Calculated properties

Within DFT-PBEsol, a Ge atom occupying a Sn lattice site (next to 1 Pt and 1 Sn) in Sr3PtSn3 (P-1) (sublattice concentration 1/12) is found to have a substitution energy of 0.18 eV.